PBEsol gives Ag2SbGaTe4 in Aem2, No. 39 a cell volume (32 atoms) of 1052 Å³.